compound  symmetry  method  result
F2 O1 Sn2  P21/m, #11  r2SCAN+rVV10  nearest neighbours (Sn–F) 2.03 Å; nearest neighbours (Sn–O) 2.12 Å
Cu  Fm-3m  r²SCAN  nearest neighbours (Cu–Cu) 2.53 Å
Ba3 Ge1 O5  R3m, #160  r²SCAN  nearest neighbours (Ge–O) 1.75 Å; nearest neighbours (Ba–O) 2.64 Å
Ba2 Cl6 V1  P21/c, #14  r2SCAN+U+rVV10  nearest neighbours (V–Cl) 2.48 Å; nearest neighbours (Ba–Cl) 3.09 Å